DFT results

Mo8P5/Si (111) metal-semiconductor junction by r2SCAN with HSE06 band edges (remark: this method failed its lab check) => n-SBH 0.66 eV, p-SBH 0.46 eV
ThCu2P2 (0001) (P-3m1) covered by Au (111) (Fm-3m) by r2SCAN+rVV10 with HSE06 band edges (remark: this method failed a lab check: a barrier's change between two metals on one substrate) => n-SBH 0.0128 eV, p-SBH 0.336 eV
Hf/AlP (001) metal-semiconductor junction by r2SCAN with HSE06 band edges (remark: this method failed a lab check: a barrier's change between two contacts on one III–V crystal; this method failed a lab check: a barrier's change between two nitrides or other such compounds on Si or Ge) => n-SBH 0.49 eV, p-SBH 1.77 eV
HfS2 monolayer on a TiS2 electrode by r2SCAN+rVV10 with HSE06 band edges (remark: this method failed a lab check: a barrier's change between two contacts, against spectra) => n-SBH 0.935 eV, p-SBH 1.12 eV
Sc3CoC4/CdS (0001) metal-semiconductor junction by r2SCAN with HSE06 band edges (remark: this method failed its lab check) => n-SBH -0.05 eV, p-SBH 2.21 eV
PtTe2 monolayer on a Cu (111) electrode by r2SCAN+rVV10 with HSE06 band edges (remark: this method failed a lab check: a barrier's change between two contacts, against spectra) => n-SBH 0.82 eV, p-SBH -0.169 eV
OsO2/GaP (110) metal-semiconductor junction by r2SCAN with HSE06 band edges (remark: this method failed its lab check) => n-SBH 1.10 eV, p-SBH 1.14 eV
Ga4GeO8 (20-1) (C2/m) covered by LaRu2 (111) (Fd-3m) by r2SCAN+rVV10 with HSE06 band edges (remark: this method failed a lab check: a barrier's change between two metals on one substrate) => n-SBH 0.265 eV, p-SBH 3.98 eV
α-In2Se3 monolayer (tetrahedral In down) on a PtTe2 electrode by r2SCAN+rVV10 with HSE06 band edges (remark: this method failed a lab check: a barrier's change between two contacts, against spectra) => n-SBH 0.34 eV, p-SBH 1.198 eV
Li on In2AsP(001) by r2SCAN with HSE06 band edges (remark: this method failed a lab check: a barrier's change between two contacts on one III–V crystal; this method failed a lab check: a barrier's change between two nitrides or other such compounds on Si or Ge) => n-SBH -0.65 eV, p-SBH 1.40 eV
InBi/AlN (000-1) metal-semiconductor junction by r2SCAN with HSE06 band edges (remark: this method failed its lab check) => n-SBH 3.33 eV, p-SBH 2.28 eV
α-In2Se3 monolayer (octahedral In down) on a RhTe2 electrode by r2SCAN+rVV10 with HSE06 band edges (remark: this method failed a lab check: a barrier's change between two contacts, against spectra) => n-SBH -0.101 eV, p-SBH 1.639 eV
V3Ir/InGaAs2 (110) metal-semiconductor junction by r2SCAN with HSE06 band edges (remark: this method failed its lab check) => n-SBH -0.06 eV, p-SBH 0.58 eV
Te2SO7 (010) (Pmn21) covered by CrB (010) (Cmcm) by r2SCAN+rVV10 with HSE06 band edges (remark: this method failed a lab check: a barrier's change between two metals on one substrate) => n-SBH 4.18 eV, p-SBH 0.647 eV
C49-TiSi2 on Si(001), with segregated Ca by r2SCAN with HSE06 band edges (remark: this method failed its lab check) => n-SBH 0.11 eV, p-SBH 1.01 eV
WSe2 monolayer on an Y (10-10) electrode by r2SCAN+rVV10 with HSE06 band edges (remark: this method failed a lab check: a barrier's change between two contacts, against spectra) => n-SBH 0.949 eV, p-SBH 0.80 eV
P42/mnm IrO2(101) on F-43m CdS(110) by r2SCAN+rVV10 with HSE06 band edges (remark: this method failed a lab check: a barrier's change between two metals on one substrate) => n-SBH 0.513 eV, p-SBH 1.60 eV
SrMg2N2 (10-11) (P-3m1) covered by NbAu2 (10-10) (P6/mmm), coincidence cell 3 by r2SCAN+rVV10 with HSE06 band edges (remark: this method failed a lab check: a barrier's change between two metals on one substrate) => n-SBH 0.198 eV, p-SBH 2.75 eV
SrMg2Sb2 (0001) (P-3m1) covered by Pd (111) (Fm-3m) by r2SCAN+rVV10 with HSE06 band edges (remark: this method failed a lab check: a barrier's change between two metals on one substrate) => n-SBH 0.578 eV, p-SBH 0.717 eV
TaPt2/GaAs (001) metal-semiconductor junction by r2SCAN with HSE06 band edges (remark: this method failed its lab check) => n-SBH 0.60 eV, p-SBH 0.63 eV
Si3N4 (10-10) (P31c) covered by NbAs2 (001) (C2/m) by r2SCAN+rVV10 with HSE06 band edges (remark: this method failed a lab check: a barrier's change between two metals on one substrate) => n-SBH 3.67 eV, p-SBH 2.47 eV
AuPb2/SiGe (001) metal-semiconductor junction by r2SCAN with HSE06 band edges (remark: this method failed its lab check) => n-SBH 0.81 eV, p-SBH 0.22 eV
HfNi2Ga/InAlAs2 (001) metal-semiconductor junction by r2SCAN with HSE06 band edges (remark: this method failed its lab check) => n-SBH 0.29 eV, p-SBH 1.07 eV
YF3 (010) (Pnma) covered by Ti3AlC (100) (Pm-3m) by r2SCAN+rVV10 with HSE06 band edges (remark: this method failed a lab check: a barrier's change between two metals on one substrate) => n-SBH 2.68 eV, p-SBH 7.63 eV